GdFeO3-type LaTiO3 was studied in DFT-PBEsol, where its cell volume equals 240.5 Å³ and its number of atoms in the cell equals 20.

Within DFT (r2SCAN), CaAu3Ga3 (space group P21/m) is found to have a unit cell volume of 269.5 Å³, a number of atoms in the cell of 14 and a volume per atom of 19.25 Å³.

MgAlB2C2 (space group Pmm2) was studied in DFT-PBEsol, where its conventional cell volume (6 atoms) equals 63.31 Å³.

Within r2SCAN+D3(BJ), HfPt2Se2S3Te (space group Cm) is found to have a volume of the unit cell (18 atoms) of 403.3 Å³.

palmierite-type Sr3V2O8 was studied in r2SCAN+D3(BJ)-ATM, where its conventional cell volume (hexagonal axes) equals 542.8 Å³, its number of atoms in the cell equals 39 and its volume per atom equals 13.92 Å³.

Cu2NiO3 (space group C2/c, #15) was studied in DFT (r2SCAN), where its volume of the unit cell equals 230.4 Å³ and its number of formula units Z equals 4.

Within DFT (r2SCAN), Sc6CoSe2 (space group P-62m, #189) is found to have a cell volume V of 175.9 Å³ and a number of formula units Z of 1.

LiSr2InGe2 (space group Pnma, #62) was studied in r2SCAN+rVV10, where its unit-cell volume equals 597.1 Å³ and its number of formula units Z equals 4.

Within HSEsol, Co3Al (space group I4/mmm, #139) (remark: doubtful) is found to have a volume of the conventional unit cell of 91.52 Å³ and a number of formula units Z of 2.

Within r2SCAN+SOC, Pt2CuGa (space group I4/mmm, #139) is found to have a volume of the unit cell of 111.3 Å³, a number of formula units Z of 2 and a volume per atom of 13.91 Å³.

Cs4PdSn4 (space group C2/c, #15) was studied in DFT-PBE, where its cell volume (36 atoms) equals 1581 Å³.

Within DFT (r2SCAN), In4Al2PSb5 (space group P3m1, #156) is found to have a unit cell volume of 379.3 Å³ and a number of formula units Z of 1.

Within PBE0, monoclinic ZrO2 (space group P21/c, #14) is found to have a conventional cell volume (12 atoms) of 140.5 Å³.

Within r2SCAN+rVV10, AgP15 (space group P-1) is found to have a conventional cell volume (32 atoms) of 649.0 Å³.

Within vdW-DF-cx, NaAu (space group Cmcm, #63) is found to have a volume of the conventional unit cell of 163.8 Å³ and a number of atoms in the cell of 8.

CeNi2Al3 (space group P6/mmm, #191) was studied in PBE0, where its unit cell volume (Z = 1) equals 99.12 Å³ and its volume per atom equals 16.52 Å³.

Within DFT-PBE, Rh is found to have a unit cell volume of 56.20 Å³ and a number of atoms in the cell of 4.

Within PET-OMat-S (machine-learned potential), tetragonal YSi2 is found to have a volume of the unit cell (Z = 4) of 231.4 Å³.

Sn2TiSe6 (space group C2/m, #12) was studied in HSE06+D3(BJ), where its conventional cell volume (18 atoms) equals 428.9 Å³ and its volume per atom equals 23.83 Å³.

Within r2SCAN+SOC, YScSn2 (space group Pm, #6) is found to have a volume of the conventional unit cell (4 atoms) of 102.9 Å³ and a volume per atom of 25.73 Å³.

SrScNiAs2 (space group I-4m2, #119) was studied in DFT (r2SCAN), where its cell volume (10 atoms) equals 216.7 Å³ and its volume per atom equals 21.67 Å³.

La3RhAg (space group P-1, #2) was studied in DFT (r2SCAN), where its cell volume V (Z = 2) equals 292.6 Å³ and its volume per atom equals 29.26 Å³.

V3WMn4 (space group Pmmm, #47) was studied in DFT (r2SCAN), where its conventional cell volume (8 atoms) equals 107.8 Å³.

Sr2ScSbO6 (space group I4/m, #87) was studied in MACE-MPA-0 (machine-learned potential), where its unit cell volume equals 268.5 Å³ and its number of atoms in the cell equals 20.